Simulation summary

Task: estimate the HSE06 hybrid DFT result for CaSO4 [Pmn21, no. 31].
Answer: calculated electronic band gap 8.00 eV

Task: estimate the r2SCAN meta-GGA result for scandium zirconium boride (ScZrB24) [R-3m, no. 166].
Answer: EFG Vzz (Sc) 0.06 ×10²¹ V/m², EFG asymmetry (Sc) 0.00, Sc quadrupolar coupling magnitude 0.318 MHz, highest pure quadrupole resonance frequency of scandium 0.068 MHz, EFG Vzz (Zr) -0.18 ×10²¹ V/m² and EFG asymmetry (Zr) 0.00

Task: estimate the r2SCAN+rVV10 result for MnIrTe4 [P2/m].
Answer: exfoliation energy 30.5 meV/Å^2, E_exfol/atom 139 meV per atom, E_exf (unrelaxed layer) 39.7 meV/Å^2, monolayer DOS at EF 0.46 per eV per atom and Φ_monolayer 5.02 eV

Task: estimate the r2SCAN with HSE06 band edges result for a Cl-on-F substitution (ClF) in alpha-AlF3 [R-3c, no. 167] (in the growth that favours it most).
Answer: formation energy E_f of the defect with charge +2 for a Fermi level at the top of the valence band -1.95 eV, formation energy E_f of the defect with charge +1 for a Fermi level at the top of the valence band -1.12 eV and formation energy E_f of the defect with charge 0 for a Fermi level at the top of the valence band 1.31 eV